Computed values

Formula	Symmetry	Functional	Remark	Volume of the unit cell (Z = 2) [Å³]	Volume per atom [Å³]
Ni4MnGe3	Im-3m	r2SCAN meta-GGA	not the ground state	195.5	12.22